Computed values

[r2SCAN] orthorhombic UCoB₄ (space group Pbam): EFG V_zz (Co) = 3.20 ×10²¹ V/m², cobalt electric field gradient (EFG) asymmetry parameter = 0.40, magnitude of C_Q(Co) = 32.5 MHz, Co NQR frequency ν_NQR (highest line) = 6.85 MHz
[r2SCAN+U] monoclinic Na₂Ni₃O₆ (space group C2/m): crystallographic density D_x = 4.63 g/cm3, E_compound − E_competing phases = 1 meV per atom
[r2SCAN] triclinic K₂Ca₃Si₃O₁₀ (space group P1̄): electron effective mass at 9° from [110] = 0.51 mₑ, electron effective mass at 27° from [11̄0] = 0.52 mₑ, m_e* at 10° from c = 0.57 mₑ
[r2SCAN+SOC] orthorhombic BaCaSn (space group Pnma) (remark: The undoped crystal's own electrons and holes change the coefficient by 10 μV/K or more up to 10¹⁹ per cm³ at 600 K and up to 10²⁰ at 900 K, and the second set's often at heavier doping and lower temperature too. Those values, of which some even have their sign reversed, hang on the gap, and on giving electrons and holes the same relaxation time. r2SCAN usually makes a gap too narrow. HSE06 gives these bands a gap of 0.57 eV): ratio of electrical conductivity to relaxation time at 300 K without doping = 0.00031 ×10¹⁸ per Ω m s, ratio of electrical conductivity to relaxation time at 600 K without doping = 0.072 ×10¹⁸ per Ω m s, ratio of electrical conductivity to relaxation time at 900 K without doping = 0.53 ×10¹⁸ per Ω m s